rhombohedral BaAg₃ [R-3m, #166] by DFT-r2SCAN (remark: metallic, and in good metals electrons carry most of the heat) → bulk-to-shear modulus ratio 2.42, longitudinal wave speed c_L 3.06 km s⁻¹, transverse sound velocity 1.58 km s⁻¹, average sound velocity 1.77 km s⁻¹, θ_Debye 175 K, minimum lattice thermal conductivity κ_min 0.38 W m⁻¹ K⁻¹
cubic Y₂O₃, complex of an O self-interstitial and an O self-interstitial (Oᵢ–Oᵢ) by PBE0 (remark: O_i–O_i(-4) is lower with its parts further apart) → association energy (isolated defects minus complex) for (Oᵢ–Oᵢ)⁻⁴ from Oᵢ⁻² + Oᵢ⁻² -1.29 eV
tetragonal FePt₂Ga [I4/mmm, #139] by DFT-PBEsol → lowest ω_opt(Γ) (< 0 if imaginary) 87.44 cm⁻¹
monoclinic ZnMnSi₂O₆ [C2/c, #15] by r2SCAN+U and HSE06 → static dielectric constant κ 7.4
hexagonal W₂Fe₃Co [P6₃/mmc, #194] by DFT-r2SCAN → ρλ figure of merit along the worst transport axis 19.6 ×10⁻¹⁶ Ω m², transport spin polarization P_t 10 %
junction between In₀.₁₂₅Al₀.₅Ga₀.₃₇₅N and Ga₀.₈₇₅Al₀.₁₂₅N, coherently strained to (0001)-oriented GaN by HSE06 + SOC → E_c(Ga0.875Al0.125N) - E_c(In0.125Al0.5Ga0.375N) -0.031 eV, calculated band gap of In₀.₁₂₅Al₀.₅Ga₀.₃₇₅N 3.509 eV, calculated band gap of Ga0.875Al0.125N 3.466 eV
orthorhombic Gd₂Ni₂Cu [Immm, #71] by DFT-r2SCAN → optical absorption per unit volume of a small spherical particle in water between 400 and 700 nm 15 μm²/μm³, optical absorption per unit volume of a small spherical particle in water between 700 and 1350 nm 5.4 μm²/μm³
monoclinic Gd₂O₃(100) slab, top layer a half layer of O, then GdO, from the bulk band edges by DFT-HSE06 → VBM depth below vacuum 6.94 eV
Mn2Ni9Al [P4/mmm] by DFT-r2SCAN → magnetization 1.04 T, spin polarization P at the Fermi energy -22 %
monoclinic VNi₆Rh₂ [C2/m, #12] by DFT-r2SCAN → ρλ figure of merit along the worst transport axis 12.5 ×10⁻¹⁶ Ω m², transport spin polarization P_t -5 %
hexagonal Mg₃NiRh₂Sn₃ [P-62m, #189] by DFT-r2SCAN → electron occupation of the 5p subshell per tin atom 3.1, centroid of the occupied Sn 5p PDOS (E_F = 0) -3.47 eV
rhombohedral TlLuTe₂ [R-3m, #166] by r2SCAN+rVV10 shifted to the HSE06 gap → n(E ⊥ c) at 589 nm 3.37, real part of the refractive index for E ∥ c at 589 nm 3.47
monoclinic Ba₂AlF₇ [C2/c, #15] by DFT-r2SCAN → 46 component of the elastic stiffness tensor in Voigt notation -6.3 GPa
orthorhombic Mg₃NiO₄ [Cmmm, #65] by GW (G0W0@r2SCAN) → calculated bandgap 5.68 eV
tetragonal Ba₂ZrSe₂S₂ [I4/mmm, #139] by r2SCAN + SOC (remark: The undoped crystal's own electrons and holes change the coefficient by 10 μV/K or more up to 10¹⁸ per cm³ at 600 K and up to 10¹⁹ at 900 K, and the second set's often at heavier doping and lower temperature too. Those values, of which some even have their sign reversed, hang on the gap, and on giving electrons and holes the same relaxation time. r2SCAN usually makes a gap too narrow. HSE06 gives these bands a gap of 1.03 eV) → ratio of electrical conductivity to relaxation time at room temperature without doping 9.8e-06 ×10¹⁸ per Ω m s, ratio of electrical conductivity to relaxation time at 600 K without doping 0.017 ×10¹⁸ per Ω m s, ratio of electrical conductivity to relaxation time at 900 K without doping 0.27 ×10¹⁸ per Ω m s
Pd5PtAl2 [Pbam] by DFT-r2SCAN → EFG V_zz (Al) 0.13 ×10²¹ V/m², Al quadrupolar coupling magnitude 0.466 MHz, highest zero-field quadrupole resonance frequency of the Al nuclei 0.140 MHz
rhombohedral K₂Mg(CO₃)₂ [R-3m, #166], holes by r2SCAN + SOC → Seebeck coefficient α for a doping density of 1e+18/cm³ at room temperature 629 uV/K, Seebeck coefficient α for a doping density of 1e+19/cm³ at room temperature 431 uV/K, Seebeck coefficient α for a doping density of 1e+20/cm³ at room temperature 237 uV/K, Seebeck coefficient α for a doping density of 1e+21/cm³ at room temperature 66 uV/K
monoclinic La₂CuAl₂ [C2/m, #12] by DFT-r2SCAN → G 21.7 GPa, tensile modulus 55.9 GPa, transverse contraction ratio 0.29, density 5.51 g/cm^3, incompressibility K 36.2 GPa, universal elastic anisotropy index 2.4
cubic Bi₅S₈ [F-43m, #216] by r2SCAN+rVV10 → magnetization 0.026 T, spin polarization P at the Fermi energy 40 %
triclinic SnVO(PO₄) [P-1, #2] by r2SCAN+U → density of states effective mass for electrons 11 m_0, N_C (300 K) 9e+20 per cm³, energy difference from the first conduction band to the next with the same spin 1.16 eV, hole eff. mass 2.3 m_0, hole density-of-states effective mass 7.3 m_0, effective valence band density of states (300 K) 5e+20 per cm³
orthorhombic LiNiAsO₄ [Pnma, #62] by r2SCAN+U → bandgap pressure coefficient α_P 1.2 meV/GPa, calculated dE_g/d ln V -0.13 eV, calculated volume deformation potential of the minimum direct band gap 0.08 eV, d ln μ/d ln V of the magnetic moment μ 0.03, incompressibility K 101 GPa
tetragonal Zr₂Pt₂GaSb [I-42d, #122], Ga-site vacancy (V_Ga) by r2SCAN with HSE06 band edges (remark: further charges may be stable) → transition level ε(-2/-3) measured from the VBM 1.08 eV, transition level ε(-2/-3) measured down from the CBM 0.32 eV
trigonal In₂SbAs [P3m1, #156] by SCAN → atomic volume 31.5 Å³ per atom
hexagonal La₂PdAs₂(10-10) slab [P6₃/mmc, #194], top layer As (out of La₂As), then 2 La (out of La₂As) and Pd₂As₂ by r2SCAN+rVV10 → outward displacement of the outermost As atoms relative to the slab centre -0.18 Å